Simulation summary

Compound, Symmetry, Case, Method, Remark, Result
Co2LaSi, "R-3m, No. 166", -, DFT (r2SCAN), -, nearest-neighbour bond length d(Co–Si) 2.36 Å; nearest-neighbour bond length d(La–Co) 2.81 Å
Eu4K2Na2O13Ta2, "C2/c, No. 15", -, r2SCAN shifted to the HSE06 gap, -, "refractive index at 589 nm in a direction 42° from the a axis 1.88; refractive index (589 nm, 15° from c) 1.91; n (E ∥ b, λ = 589 nm) 1.91"
orthorhombic YCuS2 (100)/cubic CdTe (100) interface, -, -, r2SCAN+rVV10, -, ideal work of separation 0.617 J/m^2; shortest nearest-neighbor distance across the interface 2.60 Å; interface dipole barrier -0.627 eV
AcB12Ce, "P4/mmm, No. 123", -, DFT (r2SCAN), -, magnitude of ms(Ce) with SOC 0.99 Bohr magnetons
InScY, "I4mm, No. 107", -, DFT (r2SCAN), -, (ρλ)_max (worst transport axis) 187 ×10⁻¹⁶ Ω m²
Rb2Ga2Sb2Se, C2/m, -, r2SCAN+rVV10, -, electron effective mass for density of states calculations 0.53 m0; NC (300 K) 9.7e+18 per cm³; energy difference between the first and second conduction bands 1.61 eV; effective mass of a hole (m*h) 0.39 m0; hole density-of-states effective mass 1.0 m0; valence band effective density of states Nv at 300 K 2.6e+19 per cm³
CrCuS3Tl, "P21/m, No. 11", -, DFT (r2SCAN), -, enthalpy of formation -0.6 eV per atom
Cd2MgSSe2, "Immm, No. 71", "(001) face, thickness t = 11.7 Å", HSEsol, -, surface electron affinity χ 5.0 eV
SrLi2SiTe4, I-42m, +2.4% biaxial strain in the (001) plane, DFT (PBEsol), without LO-TO splitting, highest Γ-point phonon frequency 344 cm^-1
AsSbTe3, "C2/m, No. 12", -, r2SCAN+rVV10, -, volume 31 A^3/atom
BaS3Te, "Pna21, No. 33", -, r2SCAN+rVV10 and r2SCAN, -, elastic modulus c11 42.3 GPa; elastic modulus c12 24.1 GPa; elastic modulus c13 16.4 GPa; elastic modulus c22 35.8 GPa; elastic modulus c23 21.2 GPa; elastic modulus c33 68.7 GPa
CN2S3Sc6, "C2/m, No. 12", -, DFT (r2SCAN), -, elastic modulus c11 277 GPa; elastic modulus c12 77.5 GPa; elastic modulus c13 76.2 GPa; elastic modulus c22 279 GPa; elastic modulus c23 76.7 GPa; elastic modulus c33 266 GPa
ordered Sr0.5Ca0.5Se, "P63/mmc, No. 194", -, r2SCAN+rVV10, -, effective mass of electrons 0.49 m0
B2Ir5MgY2, "P4/mbm, No. 127", Ir-193 Mossbauer data, DFT (r2SCAN), -, average isomer shift relative to Ir metal -0.02 mm/s
Fe2I8LiRb, "P-3, No. 147", -, r2SCAN+U+rVV10, -, average spin moment per Fe atom including induced moments 5 Bohr magnetons
film of cubic VN (100) on rhombohedral AlF3 (11-20), -, -, r2SCAN+rVV10 with HSE06 band edges, this method failed a lab check: a barrier's change between two metals on one substrate, Schottky barrier to the conduction band 3.02 eV; Schottky barrier to the valence band 7.72 eV